With r2SCAN+rVV10 with HSE06 band edges, we obtain for tetragonal CsAgO [I4/mmm, No. 139] (remark: only lower bounds) a p type limit above valence band of -0.06 eV and a n type limit below conduction band of 0.15 eV.

With r2SCAN with HSE06 band edges, we obtain for monoclinic zirconium(IV) fluoride (ZrF4) [P21/c, No. 14] (remark: only lower bounds) a p type limit above valence band of 1.26 eV and a n type limit below conduction band of -0.80 eV.

With r2SCAN with HSE06 band edges, we obtain for CaNb2O4 [Pbcm] a p type limit above valence band of -1.20 eV and a n type limit below conduction band of 0.35 eV.

With r2SCAN with HSE06 band edges, we obtain for tetragonal CaCu2O4 [I41/a, No. 88] a p type limit above valence band of 0.58 eV and a n type limit below conduction band of -1.55 eV.

Calculations on orthorhombic ZrGeTe4 [Cmc21, No. 36] with r2SCAN+rVV10 with HSE06 band edges yield a p type limit above valence band of -0.62 eV and a n type limit below conduction band of -0.31 eV.

Calculations on SrZnO2 [Pnma] with r2SCAN with HSE06 band edges yield a p type limit above valence band of 0.34 eV and a n type limit below conduction band of 0.13 eV.

With r2SCAN with HSE06 band edges, we obtain for orthorhombic scandium orthovanadate (ScVO4) [Cmcm, No. 63] (remark: only lower bounds) a p type limit above valence band of 1.69 eV and a n type limit below conduction band of 0.23 eV.

With r2SCAN with HSE06 band edges, we obtain for tetragonal MgHgZn2S4 [I-42m, No. 121] a p type limit above valence band of 0.15 eV and a n type limit below conduction band of 0.29 eV.

With r2SCAN with HSE06 band edges, we obtain for monoclinic strontium thiocyanate (Sr(SCN)2) [C2/c, No. 15] a p type limit above valence band of 1.23 eV and a n type limit below conduction band of 1.83 eV.

Calculations on orthorhombic RuAsP [Pmn21, No. 31] with r2SCAN with HSE06 band edges yield a p type limit above valence band of -0.41 eV and a n type limit below conduction band of -0.61 eV.

With r2SCAN with HSE06 band edges, we obtain for La3Mo4O16F [P-1] a p type limit above valence band of 2.03 eV.

With r2SCAN with HSE06 band edges, we obtain for orthorhombic AgI3O8 [Pnc2, No. 30] (remark: only lower bounds) a p type limit above valence band of 0.65 eV.

Calculations on K2Ge(IO3)6 [R-3] with r2SCAN with HSE06 band edges yield a p type limit above valence band of 1.29 eV and a n type limit below conduction band of 1.48 eV.